Simulation summary

At the GFN1-xTB (tight binding) level, trigonal In₂AlP₂As (P3m1, #156) shows a conventional cell volume of 147.2 Å³ and a number of formula units Z of 1.

According to r²SCAN+SOC, Ca2Rh (I4/mcm) has a conventional cell volume of 308.1 Å³ and a number of atoms in the cell of 12.

According to HSE06, orthorhombic TaTiMo₂ (Cmmm, #65) has a conventional cell volume of 129.3 Å³ and a number of formula units Z of 2.

At the r²SCAN+rVV10 level, monoclinic Zn₂SnSb₃ (Cc, #9) shows a conventional cell volume of 709.7 Å³ and a number of atoms in the cell of 24.

According to PBE+D3, γ-germanium nitride (Fd-3m, #227) has a conventional cell volume (Z = 8) of 580.7 Å³.

At the PET-MAD-S 1.6 (machine-learned potential) level, rhombohedral KClF₆ (R-3m, #166) shows a conventional cell volume (hexagonal axes) of 354.5 Å³, a number of atoms in the cell of 24 and a volume per atom of 14.77 Å³.

According to BLYP, monoclinic Rb₅Li₆B₁₁O₂₂ (C2, #5) has a conventional cell volume of 1162 Å³ and a number of atoms in the cell of 88.

According to r²SCAN+D3(BJ)-ATM, CsPtO6I (P312) has a conventional cell volume of 158.7 Å³, a number of atoms in the cell of 9 and a volume per atom of 17.63 Å³.

At the PET-OMat-S (machine-learned potential) level, SrSi2 (P4132) shows a conventional cell volume (12 atoms) of 282.3 Å³.

According to r2SCAN, orthorhombic mercuric fluoride (Pnma, #62) has a conventional cell volume of 155.5 Å³ and a number of formula units Z of 4.

According to PET-OMAD-S (machine-learned potential), tetragonal ordered Ga₀.₈Al₀.₂As (I-4, #82) has a conventional cell volume of 455.4 Å³ and a number of atoms in the cell of 20.

At the r²SCAN+rVV10 level, orthorhombic K₂CdSn (Cmcm, #63) shows a conventional cell volume (Z = 4) of 588.6 Å³ and a volume per atom of 36.79 Å³.

At the PET-OMat-S (machine-learned potential) level, tetragonal CdZr₂Mo (P4/mmm, #123) shows a conventional cell volume (Z = 1) of 82.50 Å³.

At the r²SCAN+rVV10 level, trigonal LiGaPaCl₆ (P-31c, #163) shows a conventional cell volume (18 atoms) of 495.9 Å³.

At the optB88-vdW level, cubic aluminum phosphide shows a conventional cell volume (Z = 4) of 166.4 Å³.

According to r²SCAN+rVV10, PbSnBr4 (C2/m) has a conventional cell volume of 413.2 Å³, a number of atoms in the cell of 12 and a volume per atom of 34.43 Å³.

At the rVV10 level, trigonal HfTaS₂Se₂ (P-3m1, #164) shows a conventional cell volume of 136.3 Å³ and a number of atoms in the cell of 6.

At the HSE06+D3(BJ) level, trigonal VTaCS₂ (P3m1, #156) shows a conventional cell volume of 68.89 Å³, a number of atoms in the cell of 5 and a volume per atom of 13.78 Å³.

According to PET-MAD-S 1.6 (machine-learned potential), GeSiC2 (P-4m2) has a conventional cell volume (4 atoms) of 44.51 Å³.

According to r2SCAN, tetragonal RuAl₁₄ (P4₂/mnm, #136) has a conventional cell volume of 471.9 Å³ and a number of atoms in the cell of 30.

According to r2SCAN, tetragonal Mg₂AlSbN₄ (I-4, #82) has a conventional cell volume of 201.6 Å³ and a number of atoms in the cell of 16.

According to r2SCAN, orthorhombic LiCaBi (Pnma, #62) has a conventional cell volume (12 atoms) of 312.3 Å³.

According to SevenNet-0 (machine-learned potential), rhombohedral MnPt₂Al₄ (R-3m, #166) has a conventional cell volume (hexagonal axes) of 321.9 Å³ and a number of atoms in the cell of 21.

At the r2SCAN level, orthorhombic KCuHfS₃ (Cmcm, #63) shows a conventional cell volume of 510.0 Å³ and a number of formula units Z of 4.